Calculated properties

CaRhCoP2 in I-4m2, +3% shear strain between [110] and [001] / r²SCAN+rVV10 / theoretical band gap Eg: 0.00 eV
orthorhombic Pd₂Se₃ in Cmcm, two-dimensional structure, 3-layer slab / HSE06+D3 / CBM depth below vacuum: 4.32 eV